* CsSrNdBr6 (P-31c, #163): r2SCAN+rVV10 (remark: 4f levels left out) calculated bandgap 4.95 eV
* Li2Ag2MgF6 (C2/m): r2SCAN shortest Mg–F distance 1.97 Å, shortest Li–F distance 2.00 Å, shortest Ag–F distance 2.41 Å